Calculated properties

Q: What does r²SCAN+rVV10 give for C3GeSi [R3m, #160]?
A: The cell volume V (hexagonal axes) is 314.5 Å³, the number of formula units Z is 6 and the volume per atom is 10.48 Å³.